Computed values

Within r²SCAN+rVV10 with HSE06 band edges, PtTe2 on HfSe2 (remark: unreliable, as it has next to no gap) is found to have a conduction band step from HfSe2 to PtTe2 of 0.701 eV.
platinum diselenide/lead iodide bilayer was studied in r²SCAN+rVV10 with HSE06 band edges, where its conduction band step from PbI2 to PtSe2 equals 0.173 eV.
Within r²SCAN+rVV10 with HSE06 band edges, WTeSe/MoSTe bilayer is found to have a conduction band step from MoSTe to WTeSe of -0.588 eV.
yttrium oxyiodide/arsenene bilayer was studied in r²SCAN+rVV10 with HSE06 band edges, where its conduction band step from arsenene to YOI equals 1.12 eV.
Within r²SCAN+rVV10 with HSE06 band edges, SrFI on MoSTe is found to have a conduction band step from MoSTe to SrFI of 1.45 eV.
Within r²SCAN+rVV10 with HSE06 band edges, calcium iodide/tungsten ditelluride bilayer is found to have a conduction band step from WTe2 to CaI2 of 1.12 eV.
tungsten disulfide/zirconium trisulfide bilayer was studied in r²SCAN+rVV10 with HSE06 band edges, where its conduction band step from ZrS3 to WS2 equals 0.775 eV.
GeSe on GeH was studied in r²SCAN+rVV10 with HSE06 band edges, where its conduction band step from GeH to GeSe equals -0.006 eV.
magnesium bromide/BiITe bilayer was studied in r²SCAN+rVV10 with HSE06 band edges, where its conduction band step from BiITe to MgBr2 equals 2.44 eV.
CdBr2 on MoSi2N4 was studied in r²SCAN+rVV10 with HSE06 band edges, where its conduction band step from MoSi2N4 to CdBr2 equals 0.0191 eV.
MgCl2 on SbI3 was studied in r²SCAN+rVV10 with HSE06 band edges, where its conduction band step from SbI3 to MgCl2 equals 2.27 eV.
Within r²SCAN+rVV10 with HSE06 band edges, WTeS on TeO2 is found to have a conduction band step from TeO2 to WTeS of -1.41 eV.
MoSSe/bismuth telluride bilayer was studied in r²SCAN+rVV10 with HSE06 band edges, where its conduction band step from Bi2Te3 to MoSSe equals 1.36 eV.
phosphorene/zirconium nitride iodide bilayer was studied in r²SCAN+rVV10 with HSE06 band edges, where its conduction band step from ZrNI to phosphorene equals 0.404 eV.
Within r²SCAN+rVV10 with HSE06 band edges, WSTe/platinum diselenide bilayer is found to have a conduction band step from PtSe2 to WSTe of 0.952 eV.
Within r²SCAN+rVV10 with HSE06 band edges, calcium hydroxide/palladium diselenide bilayer is found to have a conduction band step from PdSe2 to Ca(OH)2 of 2.65 eV.
Within r²SCAN+rVV10 with HSE06 band edges, bismuth triiodide/hafnium nitride bromide bilayer is found to have a conduction band step from HfNBr to BiI3 of -0.622 eV.